Simulation summary

r2SCAN gives Pd2 Sr3 (space group #148) an electron count per formula unit in the interstitial region of 0.05.
rVV10 gives C4H6Cl10Sn4 (space group #2) a CBM effective mass of 1.12 m_e.
r2SCAN with HSE06 band edges predicts that interstitial Mg in Mg2ZnN2 (space group I4/mmm) (in equilibrium with the phases into which the crystal would decompose) (remark: further charges may be stable) has an E_form at the VBM (q = +2) of 2.26 eV, an E_form at the VBM (q = +1) of 3.44 eV and an E_form at the VBM (q = 0) of 4.74 eV.
HSE06 gives Ag2 Al1 (space group #11) a lowest zone-center optical phonon frequency (negative if imaginary) of 57.85 cm⁻¹.
r2SCAN predicts that Co1 Fe2 P2 W1 (space group #31) has a largest local moment of 2.85 μB, a net magnetization of 0.80 T, a Fermi-level spin polarization magnitude of 5 % and a min(E_non-FM) − EFM of 37 meV per magnetic atom.
r2SCAN+rVV10 on a learned potential's paths predicts that selenium vacancy hopping in rhombohedral Sb2Se3 (ion charge: -2, path: the easiest) has a migration energy barrier of 0.52 eV.
r2SCAN predicts that Mg1 O6 Os1 Rh1 (space group #102) has a magnitude of the Os spin magnetic moment with spin-orbit coupling of 0.36 μB.
r2SCAN predicts that Al1 Sc2 (space group #194) has a bulk modulus of 74 GPa.
HSE06 + spin-orbit coupling gives mobile electrons in Mg2 N3 Ta1 (space group #36) a Seebeck coefficient α for a doping density of 1e+18/cm³ at 300 K of -516 μV K⁻¹, a Seebeck coefficient α for a doping density of 1e+19/cm³ at 300 K of -320 μV K⁻¹, a Seebeck coefficient α for a doping density of 1e+20/cm³ at 300 K of -146 μV K⁻¹ and a Seebeck coefficient α for a doping density of 1e+21/cm³ at 300 K of -59 μV K⁻¹.
r2SCAN gives Pb1 Si2 Sn3 (space group #44) (biaxially strained by +2.4% in the (100) plane) a V/N of 31.7 Å3/atom.
HSE06 predicts that Ta3NbW2Mo2 (space group I4mm) has a D(E) averaged from about 0.4 eV below to about 0.4 eV above EF of 0.646 states/eV per atom, a highest phonon frequency at q = 0 for the cell used in the calculation of 251.2 cm⁻¹ and a mixing enthalpy with respect to P4/mmm Ta2WMo and P4/mmm Nb2WMo of -0.526 meV/atom.
r2SCAN+U+rVV10 predicts that Na3VBr6 (space group C2) has a computed energy gap of 1.40 eV.
r2SCAN predicts that Ir1 La1 Mg4 (space group #51) has a bulk modulus of 51 GPa.
EAM (force field) predicts that Pd2CuAu (space group P4/mmm) has a lowest zone-center optical phonon frequency (negative if imaginary) of 84.57 cm⁻¹.
r2SCAN+U predicts that Cu1 O6 Rh1 Te1 (space group #15) has a NN Te–O separation of 1.93 Å, a NN Rh–O separation of 1.95 Å and a NN Cu–O separation of 2.01 Å.
r2SCAN gives ScSi on Si(111), with segregated N an interfacial energy γ of 0.44 J/m².
r2SCAN+rVV10 gives Ag1 Ba1 Sb1 (space group #194) (at a temperature of 300 K) a wavenumber below which vibrational modes carry 50% of the heat current of 43 cm⁻¹ and a wavenumber below which vibrational modes carry 90% of the heat current of 79 cm⁻¹.
HSE06 predicts that LiPmSe2 (space group R-3m) (remark: 4f levels left out) has a computed energy gap of 2.15 eV.
SevenNet-0 (machine-learned potential) predicts that Sr2FePtO6 (space group R-3) has a C44 of 55.30 GPa, a Hill-averaged Poisson ratio of 0.348, a polycrystalline longitudinal sound velocity of 5.582 km/s, a transverse acoustic velocity vT in polycrystalline form of 2.696 km/s and a Debye temperature from elastic constants of 388.1 K.
r2SCAN gives Hf2Ta5Fe6 (space group R-3m) a net spin moment of 0.00 μB/atom.
r2SCAN gives Al1 Fe3 Sc2 (space group #194) an unscreened intraband plasma energy of 1.88 eV, a lowest bare plasma energy over all polarisations of 1.25 eV, an energy of the lowest-lying plasmon of 15.47 eV, a LSPR quality factor −ε′/ε″ (λ = 633 nm) of 0.13, a percentage of solar radiation absorbed by an opaque slab of 41 % and a daylight transmittance of a 10 nm film of 22 %.
r2SCAN gives In1 Lu1 O3 (space group #63) a V/N of 12.1 Å3/atom.
BEEF-vdW gives the Cs2 H4 Pd1 (100) surface (space group #136) (thickness t = 9.2 Å) a VBM depth below vacuum of 4.30 eV.
r2SCAN gives Ga1 Y1 Zn1 (space group #71) a principal EFG component Vzz at the Ga site of 4.59 ×10²¹ V/m², a ηQ(Ga) of 0.50, a magnitude of e²qQ/h at the Ga site of 19.0 MHz and a max. NQR freq. (Ga) of 9.89 MHz.
HSE06 predicts that Ag2 Cd1 Ge1 Se3 Te1 (space group #8) has a computed energy gap of 0.71 eV.
r2SCAN gives Ba1 In1 Pd2 (space group #166) a shear modulus of 20.7 GPa, an elastic modulus (E) of 55.0 GPa, a transverse contraction ratio of 0.33, a volumetric mass density of 7.43 g/cm³, a bulk modulus of 50.4 GPa and a Ranganathan–Ostoja-Starzewski anisotropy index of 0.78.
r2SCAN gives the (11-21) surface of Gd2Zn6Ge3 (space group P-62m) (ending in 4 Zn over Zn) a work function Φ of 3.92 eV.
HSE06 gives Mg1 Se1 Te1 Zn1 (space group #24) a computed Eg^dir of 2.43 eV and a bandgap calculated with spin–orbit coupling (SOC) of 2.18 eV.
r2SCAN predicts that the 119Sn Mössbauer spectrum of La4Sn2Sb (space group I-42d) has a Sn isomer shift δ (vs. CaSnO3 or SnO2) of 1.91 mm/s, a Sn quadrupole splitting of -0.40 mm/s, a principal EFG component Vzz at the Sn site of 4.78 ×10²¹ V/m² and a ηQ(Sn) of 0.31.
r2SCAN predicts that the (As_Te–Cl_Te) defect complex in Cd1 Te1 (remark: the host may rearrange around As_Te–Cl_Te(+2)) has a trap level Et − Ev (+2/0) of -0.24 eV.
r2SCAN predicts that Mo1 W2 (space group #164) has a principal EFG component Vzz at the W site of -0.82 ×10²¹ V/m², a ηQ(W) of 0.00, a principal EFG component Vzz at the Mo site of 0.79 ×10²¹ V/m², a ηQ(Mo) of 0.00, a magnitude of e²qQ/h at the Mo site of 0.419 MHz and a max. NQR freq. (Mo) of 0.126 MHz.
PBEsol gives NaMnSe2 (space group I-4m2) a C12 of 20.47 GPa, a C13 of 30.20 GPa, a C33 of 54.64 GPa, a C44 of 5.78 GPa, a maximum spin magnetic moment on a single atom of 3.641 μB and a Hill-averaged Poisson ratio of 0.391.